{"compound": "InTa4S8", "space_group": "No. 194", "method": "DFT-HSE06", "calculated band gap with spin-orbit coupling [eV]": 0.00}
{"compound": "YSc2Te4", "space_group": "No. 63", "method": "r2SCAN+rVV10", "calculated band gap with spin-orbit coupling [eV]": 0.00}
{"compound": "Nb2Te3", "space_group": "No. 12", "method": "DFT-HSE06", "calculated band gap with spin-orbit coupling [eV]": 0.00}
{"compound": "MoxW1−xSe2 (x = 0.111)", "space_group": "No. 194", "system": "random solid solution", "method": "DFT-HSE06", "calculated band gap with spin-orbit coupling [eV]": 1.41, "calculated least direct gap [eV]": 1.92, "calculated gap bowing [eV]": 0.06}
{"compound": "BiMoO4", "space_group": "Cmcm", "method": "DFT-r2SCAN", "calculated band gap with spin-orbit coupling [eV]": 0.00}
{"compound": "Sc5BiSb4", "space_group": "Immm", "method": "DFT-HSE06", "calculated band gap with spin-orbit coupling [eV]": 0.00}
{"compound": "Li8Ti4O11", "space_group": "No. 1", "method": "DFT-HSE06", "calculated band gap with spin-orbit coupling [eV]": 1.45}
{"compound": "CaBi2UO8", "space_group": "No. 65", "method": "DFT-HSE06", "calculated band gap with spin-orbit coupling [eV]": 0.00}
{"compound": "Sr5Ga2Sn", "space_group": "No. 140", "method": "DFT-r2SCAN", "calculated band gap with spin-orbit coupling [eV]": 0.00}
{"compound": "Ca2Au2SbP", "space_group": "No. 156", "method": "DFT-HSE06", "calculated band gap with spin-orbit coupling [eV]": 0.00}
{"compound": "Li4Ho3SbSe8", "space_group": "No. 166", "method": "DFT-HSE06", "remark": "4f levels left out", "calculated band gap with spin-orbit coupling [eV]": 2.12}
{"compound": "Cu2Zn0.25Mg0.75SiS4", "space_group": "No. 31", "system": "random solid solution", "method": "DFT-HSE06", "calculated band gap with spin-orbit coupling [eV]": 2.91, "calculated gap bowing [eV]": 0.25}
{"compound": "Cr4VTe8", "space_group": "No. 164", "method": "r2SCAN+rVV10", "calculated band gap with spin-orbit coupling [eV]": 0.00}
{"compound": "Ba3Lu2OsO9", "space_group": "No. 164", "method": "DFT-r2SCAN", "calculated band gap with spin-orbit coupling [eV]": 0.00}
{"compound": "Na2Ni2NpTe4", "space_group": "C2/m", "method": "r2SCAN+rVV10", "calculated band gap with spin-orbit coupling [eV]": 0.00}
{"compound": "Tl4BiPa3O12", "space_group": "No. 229", "method": "DFT-HSE06", "calculated band gap with spin-orbit coupling [eV]": 1.77}
{"compound": "LaMgAuIn", "space_group": "F-43m", "method": "DFT-r2SCAN", "calculated band gap with spin-orbit coupling [eV]": 0.00}
{"compound": "Y2CoIrAl4", "space_group": "No. 38", "method": "DFT-r2SCAN", "calculated band gap with spin-orbit coupling [eV]": 0.00}
{"compound": "SrRh6SiBi3", "space_group": "No. 187", "method": "DFT-r2SCAN", "calculated band gap with spin-orbit coupling [eV]": 0.00}
{"compound": "AuTa2S6", "space_group": "C2/m", "method": "r2SCAN+rVV10", "calculated band gap with spin-orbit coupling [eV]": 0.00}
{"compound": "AgBiSbS4", "space_group": "Imma", "method": "DFT-HSE06", "calculated band gap with spin-orbit coupling [eV]": 0.00}
{"compound": "TaVMo3", "space_group": "No. 63", "method": "DFT-r2SCAN", "calculated band gap with spin-orbit coupling [eV]": 0.00}
{"compound": "Y4GeBi2Se", "space_group": "P2/m", "method": "r2SCAN+rVV10", "calculated band gap with spin-orbit coupling [eV]": 0.00}
{"compound": "Zr5Fe2Au", "space_group": "No. 140", "method": "DFT-r2SCAN", "calculated band gap with spin-orbit coupling [eV]": 0.00}
{"compound": "NiSnTe", "space_group": "No. 29", "method": "DFT-r2SCAN", "calculated band gap with spin-orbit coupling [eV]": 0.00}
{"compound": "Pd3Sn2As", "space_group": "Cmc21", "method": "DFT-r2SCAN", "calculated band gap with spin-orbit coupling [eV]": 0.00}
{"compound": "CdxMg1−xSe (x = 0.25)", "space_group": "No. 186", "system": "random solid solution", "method": "DFT-HSE06", "calculated band gap with spin-orbit coupling [eV]": 2.93, "calculated gap bowing [eV]": 0.65}
{"compound": "TaNb14Al", "space_group": "No. 123", "method": "DFT-r2SCAN", "calculated band gap with spin-orbit coupling [eV]": 0.00}
{"compound": "Pt7Sb", "space_group": "No. 225", "method": "DFT-r2SCAN", "calculated band gap with spin-orbit coupling [eV]": 0.00}
{"compound": "CaPd5Sb2", "space_group": "No. 71", "method": "DFT-r2SCAN", "calculated band gap with spin-orbit coupling [eV]": 0.00}
{"compound": "NaLiMg4Ga2Te8", "space_group": "P-42m", "method": "DFT-HSE06", "calculated band gap with spin-orbit coupling [eV]": 2.46}
{"compound": "TlMo3Te3", "space_group": "No. 176", "method": "DFT-HSE06", "calculated band gap with spin-orbit coupling [eV]": 0.00}